Compound, Method, N-type doping limit below the conduction-band bottom [eV]
chalcopyrite-ordered In₀.₅Ga₀.₅As, "the study of doping limits (r2SCAN+rVV10, against HSE06's band edges)", -0.75